{"formula": "BaNi2Si", "sg": "P63/mmc", "xc": "PBEsol+DMFT", "electronic heat capacity coefficient γ [mJ/(mol K²)]": 8.988}
{"formula": "tetragonal NbAuAl2", "sg": "P4/mmm, No. 123", "case": "(100) biaxial strain, ε = +2%", "xc": "PBEsol+DMFT", "electronic heat capacity coefficient γ [mJ/(mol K²)]": 3.872}
{"formula": "rhombohedral Hf3TiFe8", "sg": "R3m, No. 160", "xc": "PBEsol+DMFT", "electronic heat capacity coefficient γ [mJ/(mol K²)]": 106.78}
{"formula": "Mn6ZnSn", "sg": "P-6m2", "case": "on the lattice of Mn6ZnGe", "xc": "PBEsol+DMFT", "electronic heat capacity coefficient γ [mJ/(mol K²)]": 141.60}
{"formula": "orthorhombic MoCoB", "sg": "Pnma, No. 62", "xc": "r²SCAN", "vibrational entropy (50 K) [J/(mol K)]": 1.2, "vibrational entropy (100 K) [J/(mol K)]": 10.2, "vibrational entropy (200 K) [J/(mol K)]": 34.5, "vibrational entropy (298 K) [J/(mol K)]": 56.1, "vibrational entropy (600 K) [J/(mol K)]": 102.0, "vibrational entropy (1000 K) [J/(mol K)]": 138.9}
{"formula": "Ba5Ge2Si", "sg": "I4/mcm", "xc": "r²SCAN", "energy above hull [meV/atom]": 50, "cohesive energy [eV/atom]": 3.39, "states at Fermi level [per eV per atom]": 0.35, "unenhanced Sommerfeld coefficient [mJ/(mol K²)]": 6.56, "density [g/cm³]": 4.70}
{"formula": "YbGa2", "sg": "P63/mmc", "xc": "r²SCAN", "energy above hull [meV/atom]": 0.0, "cohesive energy [eV/atom]": 3.24, "states at Fermi level [per eV per atom]": 0.29, "unenhanced Sommerfeld coefficient [mJ/(mol K²)]": 2.07, "density [g/cm³]": 8.61, "formation energy with spin-orbit coupling [eV/atom]": -0.671}
{"formula": "orthorhombic Nb2Ru3Zn", "sg": "Cmmm, No. 65", "xc": "r²SCAN", "energy above hull [meV/atom]": 3, "cohesive energy [eV/atom]": 5.89, "states at Fermi level [per eV per atom]": 0.23, "unenhanced Sommerfeld coefficient [mJ/(mol K²)]": 3.30, "density [g/cm³]": 10.25}
{"formula": "tetragonal ScAgS2", "sg": "P-42_1m, No. 113", "xc": "r²SCAN", "lowest optical phonon at the zone centre (negative if imaginary) [cm⁻¹]": 42.62, "mean linear thermal expansion coefficient at 300 K [10⁻⁶/K]": 15.03, "thermal expansion coefficient across the c axis at 300 K [10⁻⁶/K]": 27.04, "thermal expansion coefficient along the c axis at 300 K [10⁻⁶/K]": -8.996, "mean Grüneisen parameter at 300 K": 1.764, "heat capacity at constant pressure at 300 K [J/(mol K)]": 94.72}
{"formula": "YPd2Zn", "sg": "Pmmn", "xc": "r²SCAN", "energy above hull [meV/atom]": 55, "cohesive energy [eV/atom]": 4.21, "states at Fermi level [per eV per atom]": 0.37, "unenhanced Sommerfeld coefficient [mJ/(mol K²)]": 3.44, "density [g/cm³]": 8.50}
{"formula": "tetragonal HfCuGa2", "sg": "P4/mmm, No. 123", "xc": "r²SCAN", "energy above hull [meV/atom]": 7, "cohesive energy [eV/atom]": 4.38, "states at Fermi level [per eV per atom]": 0.29, "unenhanced Sommerfeld coefficient [mJ/(mol K²)]": 2.72, "density [g/cm³]": 10.14, "formation energy with spin-orbit coupling [eV/atom]": -0.396}
{"formula": "orthorhombic Cu2SiTe2Se", "sg": "Cmc2_1, No. 36", "xc": "r²SCAN", "vibrational entropy (50 K) [J/(mol K)]": 32.4, "vibrational entropy (100 K) [J/(mol K)]": 87.0, "vibrational entropy (200 K) [J/(mol K)]": 168.6, "vibrational entropy (298 K) [J/(mol K)]": 223.2, "vibrational entropy (600 K) [J/(mol K)]": 324.6, "vibrational entropy (1000 K) [J/(mol K)]": 400.2}
{"formula": "monoclinic Sr2Np2O7", "sg": "P2_1/m, No. 11", "xc": "r²SCAN", "isochoric heat capacity (50 K) [J/(mol K)]": 48, "isochoric heat capacity (100 K) [J/(mol K)]": 114, "isochoric heat capacity (200 K) [J/(mol K)]": 192, "isochoric heat capacity (298 K) [J/(mol K)]": 228, "isochoric heat capacity (600 K) [J/(mol K)]": 261, "isochoric heat capacity (1000 K) [J/(mol K)]": 270}
{"formula": "Rb3Sc2HfTe6", "sg": "C2/m", "xc": "r2SCAN+rVV10", "energy above hull [meV/atom]": 21, "cohesive energy [eV/atom]": 4.05, "states at Fermi level [per eV per atom]": 0.45, "unenhanced Sommerfeld coefficient [mJ/(mol K²)]": 12.7, "density [g/cm³]": 5.41, "formation energy with spin-orbit coupling [eV/atom]": -1.319}
{"formula": "trigonal Fe25Si9", "sg": "P-3, No. 147", "xc": "r²SCAN", "energy above hull [meV/atom]": 53, "cohesive energy [eV/atom]": 4.83, "states at Fermi level [per eV per atom]": 0.58, "unenhanced Sommerfeld coefficient [mJ/(mol K²)]": 46.9, "density [g/cm³]": 6.99}
{"formula": "CuSn-based alloy with site fractions of 3/10 Zn on the Cu sublattice and 2/10 Bi on the Sn sublattice", "xc": "r²SCAN", "remark": "it fails the test of stability", "volume change on forming from the elements [%]": -3.63, "heat of formation [eV/atom]": 0.00894, "energy above competing phases [eV/atom]": 0.066}
{"formula": "tetragonal Y2MnRu5B2", "sg": "P4/mbm, No. 127", "xc": "r²SCAN", "energy above hull [meV/atom]": 32, "cohesive energy [eV/atom]": 5.93, "states at Fermi level [per eV per atom]": 0.64, "unenhanced Sommerfeld coefficient [mJ/(mol K²)]": 15.0, "density [g/cm³]": 9.01}
{"formula": "tetragonal BiSc2O2", "sg": "I4/mmm, No. 139", "xc": "r²SCAN", "energy above hull [meV/atom]": 22, "cohesive energy [eV/atom]": 5.98, "states at Fermi level [per eV per atom]": 0.11, "unenhanced Sommerfeld coefficient [mJ/(mol K²)]": 1.30, "density [g/cm³]": 6.42, "formation energy with spin-orbit coupling [eV/atom]": -2.767}
{"formula": "orthorhombic CoPt2Ni", "sg": "Pmm2, No. 25", "case": "(110) surface plane, 4.3 Å thick", "xc": "PBEsol+DMFT", "electronic heat capacity coefficient γ [mJ/(mol K²)]": 108.28}
{"formula": "tetragonal La3Rh2(CN)2N", "sg": "I4/mmm, No. 139", "xc": "r²SCAN", "energy above hull [meV/atom]": 27, "cohesive energy [eV/atom]": 6.13, "states at Fermi level [per eV per atom]": 0.23, "unenhanced Sommerfeld coefficient [mJ/(mol K²)]": 5.3, "density [g/cm³]": 7.85}
{"formula": "tetragonal Sc3CuZn2", "sg": "P4/mmm, No. 123", "xc": "r²SCAN", "energy above hull [meV/atom]": 2, "cohesive energy [eV/atom]": 3.51, "states at Fermi level [per eV per atom]": 0.67, "unenhanced Sommerfeld coefficient [mJ/(mol K²)]": 9.48, "density [g/cm³]": 5.07}
{"formula": "cubic HoAuSn", "sg": "F-43m, No. 216", "xc": "r²SCAN", "vibrational entropy (50 K) [J/(mol K)]": 18.9, "vibrational entropy (100 K) [J/(mol K)]": 53.1, "vibrational entropy (200 K) [J/(mol K)]": 99.0, "vibrational entropy (298 K) [J/(mol K)]": 127.8, "vibrational entropy (600 K) [J/(mol K)]": 179.4, "vibrational entropy (1000 K) [J/(mol K)]": 217.5}
{"formula": "orthorhombic FeTeSe", "sg": "Pmn2_1, No. 31", "xc": "r²SCAN", "energy above hull [meV/atom]": 111, "cohesive energy [eV/atom]": 3.32, "states at Fermi level [per eV per atom]": 0.29, "unenhanced Sommerfeld coefficient [mJ/(mol K²)]": 2.07, "density [g/cm³]": 6.50, "formation energy with spin-orbit coupling [eV/atom]": -0.161}
{"formula": "gamma-BiBO (BiB3O6)", "xc": "r²SCAN", "vibrational entropy (50 K) [J/(mol K)]": 10, "vibrational entropy (100 K) [J/(mol K)]": 31, "vibrational entropy (200 K) [J/(mol K)]": 77, "vibrational entropy (298 K) [J/(mol K)]": 122, "vibrational entropy (600 K) [J/(mol K)]": 242, "vibrational entropy (1000 K) [J/(mol K)]": 353}